Calculated properties

orthorhombic SnSr$_{2}$S$_{3}$ in Immm was studied in r2SCAN + SOC, where its intrinsic thermopower at 900 K with a scattering rate proportional to the density of states equals -560 μV K⁻¹.
tetragonal AlCuGeSe$_{4}$ in I-4 was studied in r2SCAN + SOC (remark: The undoped crystal's own electrons and holes change the coefficient by 10 μV/K or more up to 10¹⁸ per cm³ at 900 K, and the second set's often at heavier doping and lower temperature too. Those values hang on the gap, and on giving electrons and holes the same relaxation time. r2SCAN usually makes a gap too narrow. HSE06 gives these bands a gap of 1.95 eV), where its intrinsic thermopower at 600 K with a scattering rate proportional to the density of states equals -924 μV K⁻¹ and its intrinsic thermopower at 900 K with a scattering rate proportional to the density of states equals -652 μV K⁻¹.
trigonal Th$_{2}$N$_{2}$S in P-3m1 was studied in r2SCAN + SOC, where its intrinsic thermopower at 900 K with a scattering rate proportional to the density of states equals -702 μV K⁻¹.
orthorhombic ZrCs$_{2}$Se$_{3}$ in Cmcm was studied in r2SCAN + SOC, where its intrinsic thermopower at 900 K with a scattering rate proportional to the density of states equals -148 μV K⁻¹.
orthorhombic ScCuSb$_{2}$S$_{5}$ in Cmc2$_{1}$ was studied in r2SCAN + SOC (remark: The undoped crystal's own electrons and holes change the coefficient by 10 μV/K or more up to 10¹⁸ per cm³ at 900 K, and the second set's often at heavier doping and lower temperature too. Those values hang on the gap, and on giving electrons and holes the same relaxation time. r2SCAN usually makes a gap too narrow. HSE06 gives these bands a gap of 1.53 eV), where its intrinsic thermopower at 600 K with a scattering rate proportional to the density of states equals -770 μV K⁻¹ and its intrinsic thermopower at 900 K with a scattering rate proportional to the density of states equals -522 μV K⁻¹.
tetragonal TaSiAs in P4/nmm was studied in HSE06 + SOC, where its intrinsic thermopower at 300 K with a scattering rate proportional to the density of states equals -2 μV K⁻¹, its intrinsic thermopower at 600 K with a scattering rate proportional to the density of states equals -6 μV K⁻¹ and its intrinsic thermopower at 900 K with a scattering rate proportional to the density of states equals -5 μV K⁻¹.
Ta2Pt3S8 in Pbam was studied in r2SCAN + SOC (remark: The undoped crystal's own electrons and holes change the coefficient by 10 μV/K or more up to 10¹⁸ per cm³ at 600 K and up to 10¹⁹ at 900 K, and the second set's often at heavier doping and lower temperature too. Those values, of which some even have their sign reversed, hang on the gap, and on giving electrons and holes the same relaxation time. r2SCAN usually makes a gap too narrow), where its intrinsic thermopower at 600 K with a scattering rate proportional to the density of states equals -409 μV K⁻¹ and its intrinsic thermopower at 900 K with a scattering rate proportional to the density of states equals -359 μV K⁻¹.
Within r2SCAN + SOC, triclinic AgScCr$_{2}$O$_{8}$·2H$_{2}$O in P-1 (remark: The undoped crystal's own electrons and holes change the coefficient by 10 μV/K or more up to 10¹⁸ per cm³ at 900 K, and the second set's often at heavier doping and lower temperature too. Those values hang on the gap, and on giving electrons and holes the same relaxation time. r2SCAN usually makes a gap too narrow. HSE06 gives these bands a gap of 2.81 eV; The holes are so heavy that they may hop rather than move in bands, which the calculation assumes) is found to have an intrinsic thermopower at 900 K with a scattering rate proportional to the density of states of -636 μV K⁻¹.
orthorhombic ordered Ba$_{0.5}$Sr$_{1.5}$Ge in Pmc2$_{1}$ was studied in r2SCAN + SOC (remark: The undoped crystal's own electrons and holes change the coefficient by 10 μV/K or more up to 10¹⁸ per cm³ at 600 K and up to 10¹⁹ at 900 K, and the second set's often at heavier doping and lower temperature too. Those values, of which some even have their sign reversed, hang on the gap, and on giving electrons and holes the same relaxation time. r2SCAN usually makes a gap too narrow. HSE06 gives these bands a gap of 0.54 eV), where its intrinsic thermopower at 300 K with a scattering rate proportional to the density of states equals -458 μV K⁻¹, its intrinsic thermopower at 600 K with a scattering rate proportional to the density of states equals -271 μV K⁻¹ and its intrinsic thermopower at 900 K with a scattering rate proportional to the density of states equals -205 μV K⁻¹.
Within HSE06 + SOC, tetragonal Ca$_{2}$Sb in I4/mmm is found to have an intrinsic thermopower at 300 K with a scattering rate proportional to the density of states of -562 μV K⁻¹, an intrinsic thermopower at 600 K with a scattering rate proportional to the density of states of -388 μV K⁻¹ and an intrinsic thermopower at 900 K with a scattering rate proportional to the density of states of -295 μV K⁻¹.
tetragonal Ru$_{5}$Ta$_{3}$B$_{2}$ in P4/mbm was studied in HSE06 + SOC, where its intrinsic thermopower at 300 K with a scattering rate proportional to the density of states equals -9 μV K⁻¹, its intrinsic thermopower at 600 K with a scattering rate proportional to the density of states equals -20 μV K⁻¹ and its intrinsic thermopower at 900 K with a scattering rate proportional to the density of states equals -28 μV K⁻¹.
Within HSE06 + SOC, cubic tricopper nitride is found to have an intrinsic thermopower at 600 K with a scattering rate proportional to the density of states of -330 μV K⁻¹ and an intrinsic thermopower at 900 K with a scattering rate proportional to the density of states of -374 μV K⁻¹.
tetragonal YbCs$_{2}$Cl$_{4}$ in I4/mmm was studied in r2SCAN + SOC (remark: The undoped crystal's own electrons and holes change the coefficient by 10 μV/K or more up to 10¹⁹ per cm³ at 300 K, up to 10²¹ at 600 K and up to 10²¹ at 900 K, and the second set's often at heavier doping and lower temperature too. Those values, of which some even have their sign reversed, hang on the gap, and on giving electrons and holes the same relaxation time. r2SCAN usually makes a gap too narrow; The holes are so heavy that they may hop rather than move in bands, which the calculation assumes), where its intrinsic thermopower at 300 K with a scattering rate proportional to the density of states equals -422 μV K⁻¹, its intrinsic thermopower at 600 K with a scattering rate proportional to the density of states equals -183 μV K⁻¹ and its intrinsic thermopower at 900 K with a scattering rate proportional to the density of states equals -117 μV K⁻¹.
monoclinic SbS$_{2}$ in C2/m was studied in HSE06 + SOC, where its intrinsic thermopower at 900 K with a scattering rate proportional to the density of states equals -627 μV K⁻¹.
Within r2SCAN + SOC, monoclinic ScBiS$_{3}$ in P2$_{1}$/m (remark: The undoped crystal's own electrons and holes change the coefficient by 10 μV/K or more up to 10¹⁸ per cm³ at 900 K, and the second set's often at heavier doping and lower temperature too. Those values hang on the gap, and on giving electrons and holes the same relaxation time. r2SCAN usually makes a gap too narrow. HSE06 gives these bands a gap of 1.39 eV) is found to have an intrinsic thermopower at 600 K with a scattering rate proportional to the density of states of 147 μV K⁻¹ and an intrinsic thermopower at 900 K with a scattering rate proportional to the density of states of 37 μV K⁻¹.
Within HSE06 + SOC, BiScTe3 in R3m is found to have an intrinsic thermopower at 300 K with a scattering rate proportional to the density of states of 25 μV K⁻¹ and an intrinsic thermopower at 600 K with a scattering rate proportional to the density of states of 22 μV K⁻¹.
Within r2SCAN + SOC, tetragonal InAuTe$_{2}$ in I-42m is found to have an intrinsic thermopower at 900 K with a scattering rate proportional to the density of states of -715 μV K⁻¹.
Within r2SCAN + SOC, iridarsenite (iridium diarsenide) (remark: The undoped crystal's own electrons and holes change the coefficient by 10 μV/K or more up to 10¹⁸ per cm³ at 900 K, and the second set's often at heavier doping and lower temperature too. Those values hang on the gap, and on giving electrons and holes the same relaxation time. r2SCAN usually makes a gap too narrow. HSE06 gives these bands a gap of 1.28 eV) is found to have an intrinsic thermopower at 600 K with a scattering rate proportional to the density of states of 367 μV K⁻¹ and an intrinsic thermopower at 900 K with a scattering rate proportional to the density of states of 218 μV K⁻¹.
Within r2SCAN + SOC, monoclinic HfAg$_{2}$Ba$_{2}$Se$_{5}$ in C2/m (remark: The undoped crystal's own electrons and holes change the coefficient by 10 μV/K or more up to 10¹⁸ per cm³ at 600 K and up to 10¹⁹ at 900 K, and the second set's often at heavier doping and lower temperature too. Those values, of which some even have their sign reversed, hang on the gap, and on giving electrons and holes the same relaxation time. r2SCAN usually makes a gap too narrow. HSE06 gives these bands a gap of 0.85 eV) is found to have an intrinsic thermopower at 300 K with a scattering rate proportional to the density of states of 254 μV K⁻¹, an intrinsic thermopower at 600 K with a scattering rate proportional to the density of states of 94 μV K⁻¹ and an intrinsic thermopower at 900 K with a scattering rate proportional to the density of states of 6 μV K⁻¹.
trigonal InGeTe$_{3}$ in P-31m was studied in r2SCAN + SOC (remark: The undoped crystal's own electrons and holes change the coefficient by 10 μV/K or more up to 10¹⁸ per cm³ at 600 K and up to 10¹⁹ at 900 K, and the second set's often at heavier doping and lower temperature too. Those values, of which some even have their sign reversed, hang on the gap, and on giving electrons and holes the same relaxation time. r2SCAN usually makes a gap too narrow. HSE06 gives these bands a gap of 0.78 eV), where its intrinsic thermopower at 300 K with a scattering rate proportional to the density of states equals 472 μV K⁻¹, its intrinsic thermopower at 600 K with a scattering rate proportional to the density of states equals 170 μV K⁻¹ and its intrinsic thermopower at 900 K with a scattering rate proportional to the density of states equals -7 μV K⁻¹.
orthorhombic SnCaSr in Pnma was studied in HSE06 + SOC, where its intrinsic thermopower at 300 K with a scattering rate proportional to the density of states equals -808 μV K⁻¹, its intrinsic thermopower at 600 K with a scattering rate proportional to the density of states equals -443 μV K⁻¹ and its intrinsic thermopower at 900 K with a scattering rate proportional to the density of states equals -291 μV K⁻¹.
monoclinic Ag$_{2}$GeTe$_{3}$ in Cc was studied in r2SCAN + SOC (remark: The undoped crystal's own electrons and holes change the coefficient by 10 μV/K or more up to 10¹⁹ per cm³ at 300 K, up to 10¹⁹ at 600 K and up to 10²⁰ at 900 K, and the second set's often at heavier doping and lower temperature too. Those values, of which some even have their sign reversed, hang on the gap, and on giving electrons and holes the same relaxation time. r2SCAN usually makes a gap too narrow. HSE06 gives these bands a gap of 0.27 eV), where its intrinsic thermopower at 300 K with a scattering rate proportional to the density of states equals -115 μV K⁻¹, its intrinsic thermopower at 600 K with a scattering rate proportional to the density of states equals -68 μV K⁻¹ and its intrinsic thermopower at 900 K with a scattering rate proportional to the density of states equals -47 μV K⁻¹.
Within HSE06 + SOC, trigonal bismuth(III) iodide (BiI$_{3}$) in P-31m is found to have an intrinsic thermopower at 900 K with a scattering rate proportional to the density of states of -841 μV K⁻¹.
Within HSE06 + SOC, monoclinic LaAs$_{2}$P$_{3}$ in P2$_{1}$/m is found to have an intrinsic thermopower at 300 K with a scattering rate proportional to the density of states of 24 μV K⁻¹, an intrinsic thermopower at 600 K with a scattering rate proportional to the density of states of -44 μV K⁻¹ and an intrinsic thermopower at 900 K with a scattering rate proportional to the density of states of -39 μV K⁻¹.